Calculated properties

Calculations on the (10-10) surface of SrBi2O6 [P63/mcm] (ending in half a plane of SrO2 over Bi) with r²SCAN yield a calculated surface gap of 1.28 eV.

Calculations on the (01-12) surface of Ca4PdO6 [R-3c] (ending in half a plane of Ca over O) with r²SCAN yield a calculated surface gap of 1.94 eV.

With r²SCAN, we obtain for an orthorhombic distrontium silicide(100) slab (Sr-terminated, with Sr beneath) a calculated surface gap of 0.28 eV.

Calculations on a (10-10) slab of NiCN2 (nickel carbodiimide) [P63/mmc] (CN2-terminated, with 2 Ni beneath) with r²SCAN yield a calculated surface gap of 1.21 eV.